compound & symmetry & method & result \\
\hline
Sm$_4$Mg$_7$Ge$_6$ & C2/m, no. 12 & r2SCAN & elastic tensor component C$_{11}$ 127 GPa; elastic tensor component C$_{12}$ 39.2 GPa; elastic tensor component C$_{13}$ 24.6 GPa; elastic tensor component C$_{22}$ 134 GPa; elastic tensor component C$_{23}$ 39.9 GPa; elastic tensor component C$_{33}$ 125 GPa \\
VMoGe$_4$ & C2/m, no. 12 & r2SCAN & elastic tensor component C$_{46}$ -0.9 GPa \\
TmAuAl & Pnma & r2SCAN & elastic tensor component C$_{11}$ 171 GPa; elastic tensor component C$_{12}$ 72.5 GPa; elastic tensor component C$_{13}$ 69.7 GPa; elastic tensor component C$_{22}$ 178 GPa; elastic tensor component C$_{23}$ 89.8 GPa; elastic tensor component C$_{33}$ 169 GPa \\
CsV(SO$_4$)$_2$ & P-3, no. 147 & r2SCAN+U & elastic tensor component C$_{11}$ 73.6 GPa; elastic tensor component C$_{12}$ 9.8 GPa; elastic tensor component C$_{13}$ 18.5 GPa; elastic tensor component C$_{33}$ 36.8 GPa; elastic tensor component C$_{44}$ 22.6 GPa; elastic tensor component C$_{14}$ -3.2 GPa \\